Calculated properties

compound, symmetry, case, method, remark, result
tetragonal MgAl2Te4, I-4, -, r2SCAN+rVV10, -, average self-force constant of Mg 79 N/m; average self-force constant of Al 137 N/m; average self-force constant of Te 107 N/m
triclinic C14H12N2O4SZn, P-1, -, HSE06, -, calculated VBM–CBM gap 3.45 eV
aluminum(110) deposited on beryllium oxide (10-10), -, -, r2SCAN+rVV10, -, shortest film–substrate distance 2.01 Å; interface dipole (ID) 1.08 eV
trigonal TlPt2Se3, P-3m1, at T = 300 K, r²SCAN, -, v_median of heat carriers along the axis of smallest κ 0.68 km s⁻¹; median relaxation time of heat-carrying phonons along the lowest-κ direction 32 ps
tetragonal YMnCuSi2, I-4m2, -, r²SCAN, -, formation energy -0.61 eV/atom
Pb4SSe2Te, R3m, -, HSE06, doubtful, me* 0.15 m₀
trigonal Ac3Cu2MnO9, P-3m1, -, HSE06, -, largest absolute integrated magnetization in any Mn atomic sphere 2.70 Bohr magnetons; largest absolute integrated magnetization in any Cu atomic sphere 0.86 Bohr magnetons; largest absolute integrated magnetization in any O atomic sphere 0.29 Bohr magnetons
"a-BN:H (74 at.% B, 8 at.% N and 18 at.% H, 2.446 g/cm3)", -, -, r2SCAN+rVV10, a learned potential made the glass; the glass is under strong stress, harmonic lattice specific heat CV at 500 K 1.73 J/(g K); harmonic lattice specific heat CV at 600 K 1.92 J/(g K)
hexagonal Mn3Sn, P6_3/mmc, -, r²SCAN, -, formation energy -0.04 eV/atom
C12H23NO6, P1, -, r2SCAN + spin-orbit coupling, -, valence-band spin splitting 0.00 meV; spin splitting ΔCB 0.00 meV
rhombohedral RaPdBr6, R-3m, -, r²SCAN, -, a 10.20 Å; c lattice constant 8.436 Å; ρ_calc 5.325 g/cm^3; nearest-neighbor distance averaged over all atoms 2.614 Å
cubic ScNbCoRu, F-43m, -, r²SCAN, -, minimum Nb–Co interatomic distance 2.72 Å; minimum Sc–Co interatomic distance 2.72 Å; minimum Sc–Ru interatomic distance 2.72 Å
orthorhombic Sc7As2Te2, Imm2, "neutral Sc vacancy defect (VSc) (5-fold site), supercell of 33 atoms", r2SCAN+SOC, "doubtful: the average over energy may be far from the value at the Fermi level itself, and can even change the other way", electronic density of states near the Fermi level (within about 0.4 eV) 0.870 states/eV per atom
Sr2ScTaO6, P21/c, W on Ta's site, r2SCAN with HSE06 band edges, further charges may be stable, number of unpaired electrons (q = +1) 0.00; number of unpaired electrons (q = 0) 1; number of unpaired electrons (q = -1) 2; number of unpaired electrons (q = -2) 3
amorphous Hf70Ta30 oxide, -, -, r²SCAN, a learned potential made the glass, low-frequency dielectric constant 18.264
cubic Sc4PdAl, F-43m, -, r²SCAN, -, Curie temperature (Tc) 68 K; MFA critical temperature Tc 82 K; ΘCW 81 K; magnon band width 171 meV